Simulation summary

r²SCAN+rVV10 run on a-SiC:H (59 at.% Si, 12 at.% C and 29 at.% H, 2.250 g/cc) (remark: a learned potential made the glass; the alloy has partly unmixed) finished: vibrational entropy S_vib at 300 K = 1.78 k_B per atom, zero-point energy per atom = 131 meV per atom
r²SCAN+rVV10 run on phosphorus(V) bromide (PBr5) (Pbcm) finished: isochoric molar heat capacity at 50 K = 74.4 J/(mol K), isochoric molar heat capacity at 100 K = 107.4 J/(mol K), isochoric molar heat capacity at 200 K = 130.2 J/(mol K), isochoric molar heat capacity at 298 K = 139.2 J/(mol K), isochoric molar heat capacity at 600 K = 146.4 J/(mol K), isochoric molar heat capacity at 1000 K = 148.8 J/(mol K)
PET-OMAD-S (machine-learned potential) run on VZn3 (Pm-3m) finished: minimum optical phonon frequency ω_min at the Γ point (imaginary modes negative) = 155.9 1/cm, average linear thermal expansion coefficient at 300 K = 10.94 ×10⁻⁶ K⁻¹, mean Gruneisen parameter ⟨γ⟩ (300 K) = 1.485, Cp at 300 K = 94.80 J/(mol K), absolute entropy at 298.15 K = 123.64 J/(mol K)
r²SCAN+U run on Fe3Nb(PO4)6 (R3) finished: E above hull = 119 meV per atom, DOS at EF = 0.26 per eV per atom, bare electronic specific heat coefficient γ = 21.1 mJ/(mol K²), ρ = 2.99 g/cm³
DFT (r2SCAN) run on MgNiAu2 (I-4m2) finished: E above hull = 88 meV per atom, cohesion energy = 3.57 eV/atom, DOS at EF = 0.34 per eV per atom, bare electronic specific heat coefficient γ = 3.24 mJ/(mol K²), ρ = 12.87 g/cm³, heat of formation with spin-orbit effects included = -0.287 eV/atom
DFT-PBEsol run on barium aluminum tantalate (Ba2AlTaO6) (Fm-3m) finished: average high-frequency dielectric constant = 4.715, average linear thermal expansion coefficient at 300 K = 8.204 ×10⁻⁶ K⁻¹, mean Gruneisen parameter ⟨γ⟩ (300 K) = 1.655, Cp at 300 K = 200.2 J/(mol K), absolute entropy at 298.15 K = 203.8 J/(mol K), long-wavelength index of refraction (isotropic average) = 2.171
DFT (r2SCAN) run on Ba2RhAu (P2_1/m) finished: E above hull = 25 meV per atom, cohesion energy = 3.72 eV/atom, DOS at EF = 0.15 per eV per atom, bare electronic specific heat coefficient γ = 1.44 mJ/(mol K²), ρ = 7.77 g/cm³, heat of formation with spin-orbit effects included = -0.479 eV/atom
PBEsol+DMFT run on HfNb3C2N2 (Cm) finished: Sommerfeld coefficient γ = 7.856 mJ/(mol K²)
r²SCAN+rVV10 run on dithallium carbonate (Tl2CO3) (C2/m) finished: phonon entropy Sph(50 K) = 46.2 J/(mol K), phonon entropy Sph(100 K) = 93.6 J/(mol K), phonon entropy Sph(200 K) = 156.0 J/(mol K), phonon entropy Sph(298 K) = 197.4 J/(mol K), phonon entropy Sph(600 K) = 281.4 J/(mol K), phonon entropy Sph(1000 K) = 351.0 J/(mol K) [expt.: standard entropy 155.2 J/(mol K) (298 K)]
DFT (r2SCAN) run on dipotassium hydrogen cyanurate (K2C3O3N3H) (Cmcm) finished: isochoric molar heat capacity at 50 K = 48 J/(mol K), isochoric molar heat capacity at 100 K = 92 J/(mol K), isochoric molar heat capacity at 200 K = 133 J/(mol K), isochoric molar heat capacity at 298 K = 164 J/(mol K), isochoric molar heat capacity at 600 K = 228 J/(mol K), isochoric molar heat capacity at 1000 K = 264 J/(mol K)
DFT (r2SCAN) run on Mn2Pd6Sn (P-1) finished: E above hull = 50 meV per atom, cohesion energy = 4.26 eV/atom, DOS at EF = 0.36 per eV per atom, bare electronic specific heat coefficient γ = 7.65 mJ/(mol K²), ρ = 10.36 g/cm³, heat of formation with spin-orbit effects included = -0.444 eV/atom
PBEsol+DMFT run on LaPdGa2Ge (C2) finished: Sommerfeld coefficient γ = 2.485 mJ/(mol K²)
DFT (r2SCAN) run on Li2MnScS4 (P2/m) finished: E above hull = 29 meV per atom, cohesion energy = 4.34 eV/atom, DOS at EF = 0.20 per eV per atom, bare electronic specific heat coefficient γ = 3.76 mJ/(mol K²), ρ = 2.94 g/cm³
PBEsol+DMFT run on (110)-oriented MgNbCo2 surface (P4/mmm), 4.3-Å-thick slab finished: Sommerfeld coefficient γ = 14.120 mJ/(mol K²)
DFT (r2SCAN) run on Ti2Sn (P6_3/mmc) finished: phonon entropy Sph(50 K) = 6.9 J/(mol K), phonon entropy Sph(100 K) = 27.0 J/(mol K), phonon entropy Sph(200 K) = 65.1 J/(mol K), phonon entropy Sph(298 K) = 91.8 J/(mol K), phonon entropy Sph(600 K) = 142.2 J/(mol K), phonon entropy Sph(1000 K) = 180.0 J/(mol K)
DFT (r2SCAN) run on Mo2Co (I4/mcm) finished: E above hull = 126 meV per atom, cohesion energy = 5.20 eV/atom, DOS at EF = 0.91 per eV per atom, bare electronic specific heat coefficient γ = 6.42 mJ/(mol K²), ρ = 9.99 g/cm³
DFT (r2SCAN) run on Ca4Sn2N (I41/amd) finished: E above hull = 68 meV per atom, cohesion energy = 3.66 eV/atom, DOS at EF = 0.49 per eV per atom, bare electronic specific heat coefficient γ = 8.05 mJ/(mol K²), ρ = 3.98 g/cm³, heat of formation with spin-orbit effects included = -0.857 eV/atom
DFT (r2SCAN) run on BaCaMg17 (R3m) finished: E above hull = 11 meV per atom, cohesion energy = 1.79 eV/atom, DOS at EF = 0.48 per eV per atom, bare electronic specific heat coefficient γ = 21.5 mJ/(mol K²), ρ = 2.00 g/cm³
PBEsol+DMFT run on (001)-oriented scheelite-type ErCrO4 surface, 5.6-Å-thick slab finished: Sommerfeld coefficient γ = 40.074 mJ/(mol K²)
DFT (r2SCAN) run on LaMnPdSi2 (I-4m2) finished: E above hull = 0.0 meV per atom, cohesion energy = 4.94 eV/atom, DOS at EF = 0.30 per eV per atom, bare electronic specific heat coefficient γ = 3.55 mJ/(mol K²), ρ = 6.41 g/cm³
r²SCAN, harmonic, at constant volume run on Al2SiTe (I-42d) finished: constant-volume heat capacity at 298 K (r2SCAN, harmonic approximation) = 88.0 J/(mol K)
PBEsol+DMFT run on TiIrSi2 (Pmc2_1) finished: Sommerfeld coefficient γ = 6.656 mJ/(mol K²)
r²SCAN, quasi-harmonic to first order, at constant pressure, with the electrons' part, if any run on GaTi3N2 (P6_3/mmc) finished: r2SCAN isobaric heat capacity at 300 K = 121.8 J/(mol K)
r²SCAN+rVV10 run on Ag6TaNbS8 (P-4m2) finished: isochoric molar heat capacity at 50 K = 138 J/(mol K), isochoric molar heat capacity at 100 K = 235 J/(mol K), isochoric molar heat capacity at 200 K = 331 J/(mol K), isochoric molar heat capacity at 298 K = 365 J/(mol K), isochoric molar heat capacity at 600 K = 390 J/(mol K), isochoric molar heat capacity at 1000 K = 395 J/(mol K)